First-principles data

Compound & Symmetry & Functional & Result \\
\hline
Pd8AgAs2 & C2/m & DFT (r2SCAN) & imaginary part of the dielectric constant due to interband transitions at 0.5 eV 72; imaginary part of the dielectric constant due to interband transitions at 0.75 eV 45; imaginary part of the dielectric constant due to interband transitions at 1 eV 37; imaginary part of the dielectric constant due to interband transitions at 1.25 eV 28; imaginary part of the dielectric constant due to interband transitions at 1.5 eV 24; imaginary part of the dielectric constant due to interband transitions at 2 eV 17 \\
hexagonal AuGa$_3$Sr$_2$ & P-6m2 & DFT (r2SCAN) & imaginary part of the dielectric constant due to interband transitions at 0.5 eV 38; imaginary part of the dielectric constant due to interband transitions at 0.75 eV 28; imaginary part of the dielectric constant due to interband transitions at 1 eV 18; imaginary part of the dielectric constant due to interband transitions at 1.25 eV 12; imaginary part of the dielectric constant due to interband transitions at 1.5 eV 12; imaginary part of the dielectric constant due to interband transitions at 2 eV 22 \\
cubic Laves phase PuNi2 & Fd-3m & DFT (r2SCAN) & imaginary part of the dielectric constant due to interband transitions at 0.5 eV 95; imaginary part of the dielectric constant due to interband transitions at 0.75 eV 71; imaginary part of the dielectric constant due to interband transitions at 1 eV 59; imaginary part of the dielectric constant due to interband transitions at 1.25 eV 55; imaginary part of the dielectric constant due to interband transitions at 1.5 eV 44; imaginary part of the dielectric constant due to interband transitions at 2 eV 26 \\
monoclinic AgBa$_2$PtZn & P2$_1$/m & DFT (r2SCAN) & imaginary part of the dielectric constant due to interband transitions at 3 eV 7.8; imaginary part of the dielectric constant due to interband transitions at 5 eV 3.6 \\
h-N$_3$W$_2$ & - & r2SCAN+rVV10 & imaginary part of the dielectric constant due to interband transitions at 0.5 eV 6.7; imaginary part of the dielectric constant due to interband transitions at 0.75 eV 2.8; imaginary part of the dielectric constant due to interband transitions at 1 eV 3.1; imaginary part of the dielectric constant due to interband transitions at 1.25 eV 4.2; imaginary part of the dielectric constant due to interband transitions at 1.5 eV 3.8; imaginary part of the dielectric constant due to interband transitions at 2 eV 6.6 \\
rhombohedral As$_3$La$_8$PS$_4$ & R-3m & r2SCAN+rVV10 & imaginary part of the dielectric constant due to interband transitions at 0.5 eV 3.9; imaginary part of the dielectric constant due to interband transitions at 0.75 eV 1.2; imaginary part of the dielectric constant due to interband transitions at 1 eV 0.53; imaginary part of the dielectric constant due to interband transitions at 1.25 eV 0.32; imaginary part of the dielectric constant due to interband transitions at 1.5 eV 0.28; imaginary part of the dielectric constant due to interband transitions at 2 eV 1.1 \\
tetragonal MgMnRu$_2$ & P4/mmm & DFT (r2SCAN) & imaginary part of the dielectric constant due to interband transitions at 0.5 eV 38; imaginary part of the dielectric constant due to interband transitions at 0.75 eV 42; imaginary part of the dielectric constant due to interband transitions at 1 eV 42; imaginary part of the dielectric constant due to interband transitions at 1.25 eV 47; imaginary part of the dielectric constant due to interband transitions at 1.5 eV 37; imaginary part of the dielectric constant due to interband transitions at 2 eV 32 \\
orthorhombic Al$_5$Ni$_2$Sr & Immm & DFT (r2SCAN) & imaginary part of the dielectric constant due to interband transitions at 3 eV 16; imaginary part of the dielectric constant due to interband transitions at 5 eV 6.7 \\
La3Rh2Zn & P4/mmm & DFT (r2SCAN) & imaginary part of the dielectric constant due to interband transitions at 0.5 eV 52; imaginary part of the dielectric constant due to interband transitions at 0.75 eV 49; imaginary part of the dielectric constant due to interband transitions at 1 eV 45; imaginary part of the dielectric constant due to interband transitions at 1.25 eV 30; imaginary part of the dielectric constant due to interband transitions at 1.5 eV 28; imaginary part of the dielectric constant due to interband transitions at 2 eV 18 \\
tetragonal NiPd$_2$Zn$_3$ & P4/mmm & DFT (r2SCAN) & imaginary part of the dielectric constant due to interband transitions at 0.5 eV 35; imaginary part of the dielectric constant due to interband transitions at 0.75 eV 22; imaginary part of the dielectric constant due to interband transitions at 1 eV 16; imaginary part of the dielectric constant due to interband transitions at 1.25 eV 15; imaginary part of the dielectric constant due to interband transitions at 1.5 eV 15; imaginary part of the dielectric constant due to interband transitions at 2 eV 11 \\
tetragonal GaIn$_2$Mg$_9$ & P4/mmm & DFT (r2SCAN) & imaginary part of the dielectric constant due to interband transitions at 0.5 eV 57; imaginary part of the dielectric constant due to interband transitions at 0.75 eV 28; imaginary part of the dielectric constant due to interband transitions at 1 eV 41; imaginary part of the dielectric constant due to interband transitions at 1.25 eV 61; imaginary part of the dielectric constant due to interband transitions at 1.5 eV 34; imaginary part of the dielectric constant due to interband transitions at 2 eV 15 \\
tetragonal Rh$_2$Ru & I4/mmm & DFT (r2SCAN) & imaginary part of the dielectric constant due to interband transitions at 3 eV 19; imaginary part of the dielectric constant due to interband transitions at 5 eV 3.9 \\
monoclinic AgCu$_2$Ga$_8$ & C2/m & DFT (r2SCAN) & imaginary part of the dielectric constant due to interband transitions at 0.5 eV 187; imaginary part of the dielectric constant due to interband transitions at 0.75 eV 117; imaginary part of the dielectric constant due to interband transitions at 1 eV 72; imaginary part of the dielectric constant due to interband transitions at 1.25 eV 51; imaginary part of the dielectric constant due to interband transitions at 1.5 eV 41; imaginary part of the dielectric constant due to interband transitions at 2 eV 28 \\
cubic FeIrMnV & F-43m & DFT (r2SCAN) & imaginary part of the dielectric constant due to interband transitions at 0.5 eV 68; imaginary part of the dielectric constant due to interband transitions at 0.75 eV 66; imaginary part of the dielectric constant due to interband transitions at 1 eV 60; imaginary part of the dielectric constant due to interband transitions at 1.25 eV 65; imaginary part of the dielectric constant due to interband transitions at 1.5 eV 44; imaginary part of the dielectric constant due to interband transitions at 2 eV 37 \\
tetragonal Bi$_4$GaPd$_{15}$ & P4/mmm & DFT (r2SCAN) & imaginary part of the dielectric constant due to interband transitions at 0.5 eV 36; imaginary part of the dielectric constant due to interband transitions at 0.75 eV 26; imaginary part of the dielectric constant due to interband transitions at 1 eV 35; imaginary part of the dielectric constant due to interband transitions at 1.25 eV 33; imaginary part of the dielectric constant due to interband transitions at 1.5 eV 37; imaginary part of the dielectric constant due to interband transitions at 2 eV 36 \\
tetragonal Au$_3$Ba$_2$Ga$_4$Ge & P-4m2 & DFT (r2SCAN) & imaginary part of the dielectric constant due to interband transitions at 3 eV 11; imaginary part of the dielectric constant due to interband transitions at 5 eV 5.6 \\
orthorhombic Ag$_6$LaY$_5$ & Cmmm & DFT (r2SCAN) & imaginary part of the dielectric constant due to interband transitions at 3 eV 8.3; imaginary part of the dielectric constant due to interband transitions at 5 eV 5.7 \\
orthorhombic Ru$_3$ZnZr$_4$ & Pmmm & DFT (r2SCAN) & imaginary part of the dielectric constant due to interband transitions at 0.5 eV 24; imaginary part of the dielectric constant due to interband transitions at 0.75 eV 30; imaginary part of the dielectric constant due to interband transitions at 1 eV 32; imaginary part of the dielectric constant due to interband transitions at 1.25 eV 37; imaginary part of the dielectric constant due to interband transitions at 1.5 eV 37; imaginary part of the dielectric constant due to interband transitions at 2 eV 25 \\
tetragonal Ge$_3$La$_2$Rh$_4$Sn & P-4m2 & DFT (r2SCAN) & imaginary part of the dielectric constant due to interband transitions at 0.5 eV 54; imaginary part of the dielectric constant due to interband transitions at 0.75 eV 46; imaginary part of the dielectric constant due to interband transitions at 1 eV 46; imaginary part of the dielectric constant due to interband transitions at 1.25 eV 29; imaginary part of the dielectric constant due to interband transitions at 1.5 eV 17; imaginary part of the dielectric constant due to interband transitions at 2 eV 15 \\
tetragonal AlNi$_5$P & P4/mmm & DFT (r2SCAN) & imaginary part of the dielectric constant due to interband transitions at 3 eV 10; imaginary part of the dielectric constant due to interband transitions at 5 eV 6.7 \\
orthorhombic Cu$_4$Sc$_3$Si$_4$ & Immm & DFT (r2SCAN) & imaginary part of the dielectric constant due to interband transitions at 0.5 eV 38; imaginary part of the dielectric constant due to interband transitions at 0.75 eV 22; imaginary part of the dielectric constant due to interband transitions at 1 eV 19; imaginary part of the dielectric constant due to interband transitions at 1.25 eV 17; imaginary part of the dielectric constant due to interband transitions at 1.5 eV 20; imaginary part of the dielectric constant due to interband transitions at 2 eV 21 \\
orthorhombic Al$_2$Ni$_3$ & Fdd2 & DFT (r2SCAN) & imaginary part of the dielectric constant due to interband transitions at 3 eV 11; imaginary part of the dielectric constant due to interband transitions at 5 eV 9.8 \\
hexagonal Al$_2$Au$_3$InPd$_3$ & P-62m & DFT (r2SCAN) & imaginary part of the dielectric constant due to interband transitions at 0.5 eV 32; imaginary part of the dielectric constant due to interband transitions at 0.75 eV 51; imaginary part of the dielectric constant due to interband transitions at 1 eV 43; imaginary part of the dielectric constant due to interband transitions at 1.25 eV 25; imaginary part of the dielectric constant due to interband transitions at 1.5 eV 23; imaginary part of the dielectric constant due to interband transitions at 2 eV 17 \\
tetragonal Al$_2$ScSn & I4/mmm & DFT (r2SCAN) & imaginary part of the dielectric constant due to interband transitions at 0.5 eV 39; imaginary part of the dielectric constant due to interband transitions at 0.75 eV 26; imaginary part of the dielectric constant due to interband transitions at 1 eV 26; imaginary part of the dielectric constant due to interband transitions at 1.25 eV 34; imaginary part of the dielectric constant due to interband transitions at 1.5 eV 37; imaginary part of the dielectric constant due to interband transitions at 2 eV 43 \\